Calculated properties

Task: estimate the r²SCAN+rVV10 result for C20H14O2S2 in C2/c.
Answer: formation energy -0.06 eV/atom